Formula; Space group; Method; Remark; Result
Cr7Ga; I4/mmm; DFT-r2SCAN; doubtful; "near-Fermi-level density of states (DOS, window half-width ≈ 0.2 eV) 0.064 states/eV per atom; spin polarisation near the Fermi level -62.26 %; Voigt–Reuss–Hill shear modulus 118.6 GPa; Hill-averaged Young's modulus 264.6 GPa; elastic modulus C11 274.9 GPa; elastic modulus C12 30.51 GPa"
Ru5V6W; Cmmm; DFT-r2SCAN; -; "electronic density of states N(E_F) with SO coupling 0.90 per eV per atom; E_coh (SOC) 5.78 eV atom⁻¹"
ZrTa5Nb6; Immm; DFT-r2SCAN; -; "Zr 4d orbital occupancy per atom 3.1; band center ε_4d − E_F of occupied Zr states -1.55 eV; Ta 5d orbital occupancy per atom 3.9; band center ε_5d − E_F of occupied Ta states -1.62 eV; Nb 4d orbital occupancy per atom 4.3; band center ε_4d − E_F of occupied Nb states -1.66 eV"
Ca2MgIn; Cmcm; DFT-r2SCAN; -; "nearest-neighbour Mg–In distance 2.94 Å; nearest-neighbour Ca–In distance 3.32 Å"